Computed values

At the rev-vdW-DF2 level, RuO2 (P4_2/mnm, #136) shows a unit cell volume of 62.94 Å³, a number of atoms in the cell of 6 and a volume per atom of 10.49 Å³.
At the GGA-PBE level, B2 TaRu shows a unit-cell volume of 31.93 Å³ and a number of atoms in the cell of 2.
At the PBEsol+D3(BJ) level, fluorite-type MgF2 (Fm-3m, #225) shows a volume of the unit cell (12 atoms) of 119.9 Å³.
At the GGA-PBE level, full-Heusler Pd2HfIn shows a conventional cell volume of 287.5 Å³ and a number of atoms in the cell of 16.
According to r2SCAN+rVV10, AuSb2O6 (P-1) has a unit cell volume of 214.6 Å³ and a number of formula units Z of 2.
At the BLYP level, GeZrO4 (P-4m2) shows a cell volume of 69.77 Å³, a number of formula units Z of 1 and a volume per atom of 11.63 Å³.
At the GGA-PBEsol level, InGa2Al3As6 (P3m1) shows a volume of the unit cell of 283.3 Å³, a number of formula units Z of 1 and a volume per atom of 23.61 Å³.
According to r2SCAN+rVV10, KVBr3 (Pnma) has a volume of the unit cell of 568.6 Å³ and a number of formula units Z of 4.
According to MACE-MPA-0 (machine-learned potential), Mg3Zr3Tl2 (Amm2, #38) has a cell volume of 362.1 Å³ and a number of formula units Z of 2.
At the HSEsol level, Bi2MgTiO6 (R3) shows a unit cell volume (hexagonal axes) of 366.9 Å³ and a number of atoms in the cell of 30.
According to MACE-MPA-0 (machine-learned potential), TaSbO5 (Pm, #6) (remark: doubtful) has a conventional cell volume of 99.66 Å³, a number of atoms in the cell of 7 and a volume per atom of 14.24 Å³.
According to GGA-PBEsol, TaPdCu (P-6m2, #187) has a volume of the unit cell of 43.21 Å³ and a number of atoms in the cell of 3.
According to GGA-PBEsol, TiTaSi4 (Amm2, #38) has a volume of the unit cell of 171.1 Å³, a number of atoms in the cell of 12 and a volume per atom of 14.26 Å³.
At the r2SCAN+D3(BJ) level, Sc6Zn5Si (Cmmm) shows a volume of the conventional unit cell (Z = 2) of 428.7 Å³.
At the optB88-vdW level, Rh2AgIn (P4/mmm, #123) shows a unit cell volume (4 atoms) of 65.68 Å³.
According to r²SCAN, NdTaO4 (I4_1/a, #88) has a cell volume of 324.2 Å³ and a number of formula units Z of 4.
According to LDA, ω-Ti has a unit-cell volume (3 atoms) of 47.87 Å³.
At the GGA-PBEsol level, Co8TiMn3Ga4 (Pm-3m) shows a unit-cell volume (16 atoms) of 181.8 Å³.
According to rVV10, C6H15N3O7 (P2_1, #4) has a cell volume of 528.2 Å³ and a number of formula units Z of 2.
According to r²SCAN, BaAu2O2 (I41/amd) has a cell volume V of 383.0 Å³ and a number of formula units Z of 4.
According to r2SCAN+SOC, HfTiSi (P4/nmm, #129) has a cell volume V of 102.5 Å³ and a number of formula units Z of 2.
According to GGA-PBEsol, TaIrO4 (Cmmm, #65) has a unit cell volume of 134.0 Å³ and a number of formula units Z of 2.
At the r²SCAN level, LiCrAsO (Pmma, #51) shows a unit-cell volume (8 atoms) of 113.2 Å³ and a volume per atom of 14.15 Å³.
At the r²SCAN level, Zn5S4Te (I-4, #82) shows a volume of the unit cell of 422.9 Å³ and a number of formula units Z of 2.
According to GGA-PBEsol, Hf5ZrMnCd5 (Imm2, #44) has a unit cell volume of 471.7 Å³ and a number of atoms in the cell of 24.
According to r²SCAN, Zn3BeAl8O16 (P-4m2) has a conventional cell volume of 254.8 Å³, a number of atoms in the cell of 28 and a volume per atom of 9.100 Å³.
According to r²SCAN, HfTi2Fe3 (P4/mmm) has a conventional cell volume of 81.72 Å³ and a number of formula units Z of 1.
According to PET-OMat-S (machine-learned potential), Ru2HfVN4 (R3m) has a unit cell volume (hexagonal axes) of 244.5 Å³, a number of atoms in the cell of 24 and a volume per atom of 10.19 Å³.
According to AM05, Ni3SnPbS2 (R-3m, #166) has a conventional cell volume (hexagonal axes, 21 atoms) of 346.2 Å³ and a volume per atom of 16.49 Å³.
At the GGA-PBE level, TiV2W3N6 (Imm2) shows a unit cell volume (24 atoms) of 231.4 Å³.
At the r2SCAN+D3(BJ) level, PtZnC4N4 (P4_2/mcm, #132) shows a cell volume (20 atoms) of 379.1 Å³ and a volume per atom of 18.96 Å³.
According to r²SCAN, Na2O (Fm-3m, #225) has a volume of the conventional unit cell of 167.9 Å³, a number of atoms in the cell of 12 and a volume per atom of 13.99 Å³.